NiPt<sub>4</sub> in #12 was studied in DFT (PBEsol) (remark: other calculations of this phase find no net moment), where its magnetic moment per formula unit equals 1.46 μB. Within r2SCAN meta-GGA, Li<sub>2</sub>BaSi in #59 is found to have a magnetic moment per formula unit of 0.00 μB. TbMnAsTe in Pmmn was studied in r2SCAN+rVV10 (remark: 4f moments left out), where its magnetic moment per formula unit equals 0.00 μB. Within AM05, Sc3Mn3Sn2 in P-6m2 (remark: another spin order may be lower) is found to have a magnetic moment per formula unit of 8.00 μB. HfPdFeGa in #216 was studied in optB88-vdW (remark: not the ground state), where its magnetic moment per formula unit equals 0.95 μB. Within HSE06 hybrid DFT, VAu3 in I4/mmm (remark: not the ground state) is found to have a magnetic moment per formula unit of 2.68 μB. Tb<sub>6</sub>Ni<sub>2</sub>Sn in #71 was studied in r2SCAN meta-GGA (remark: 4f moments left out), where its magnetic moment per formula unit equals 0.00 μB. Within r2SCAN meta-GGA, Zr<sub>3</sub>Co<sub>5</sub>CuSn<sub>3</sub> in #156 is found to have a magnetic moment per formula unit of 0.00 μB. Within DFT-LDA, vanadium dioxide in #26 (remark: not the ground state; doubtful: the cell's symmetry or starting geometry may have kept it from a lower structure) is found to have a magnetic moment per formula unit of 0.00 μB. Li5NCl2 in R-3m was studied in r2SCAN+D4, where its magnetic moment per formula unit equals 0.00 μB. Within DFT (PBEsol), MnCo<sub>3</sub> in #166 is found to have a magnetic moment per formula unit of 1.88 μB. lanthanum arsenate in #141 was studied in r2SCAN meta-GGA, where its magnetic moment per formula unit equals 0.00 μB. Within DFT (PBEsol), CeYNi<sub>2</sub>Bi<sub>2</sub> in #115 (remark: another spin order may be lower) is found to have a magnetic moment per formula unit of 0.83 μB. YbAu<sub>3</sub> in #59 was studied in DFT (PBEsol), where its magnetic moment per formula unit equals 0.00 μB. U<sub>9</sub>C<sub>3</sub>P<sub>2</sub>S<sub>4</sub> in #164 was studied in r2SCAN meta-GGA (remark: the magnetic order is undecided), where its magnetic moment per formula unit equals 12.23 μB. Within HSE06+D3, AgInGeSe4 in I-4 is found to have a magnetic moment per formula unit of 0.00 μB. Within r2SCAN+rVV10, Rb<sub>3</sub>K<sub>5</sub>Be<sub>8</sub>O<sub>12</sub> in #1 is found to have a magnetic moment per formula unit of 0.00 μB. Within r2SCAN+U, Li<sub>4</sub>Ag<sub>3</sub>Fe<sub>2</sub>Cr<sub>3</sub>O<sub>16</sub> in #160 is found to have a magnetic moment per formula unit of 1.00 μB. Zr<sub>4</sub>CoPd in #123 was studied in rev-vdW-DF2, where its magnetic moment per formula unit equals 0.36 μB. Within r2SCAN+U, Ge<sub>3</sub>MoO<sub>6</sub> in #31 is found to have a magnetic moment per formula unit of 0.00 μB. Within HSE06 hybrid DFT, Ba<sub>2</sub>MgB<sub>6</sub>O<sub>12</sub> in #148 is found to have a magnetic moment per formula unit of 0.00 μB. Au<sub>2</sub>Ni<sub>2</sub>TeO<sub>6</sub> in #12 was studied in DFT (PBEsol) (remark: not the ground state), where its magnetic moment per formula unit equals 3.99 μB. delafossite copper gallium oxide was studied in r2SCAN meta-GGA, where its magnetic moment per formula unit equals 0.00 μB. Within r2SCAN meta-GGA, Li<sub>2</sub>Ru<sub>2</sub>Ge<sub>2</sub>B in #63 is found to have a magnetic moment per formula unit of 0.00 μB.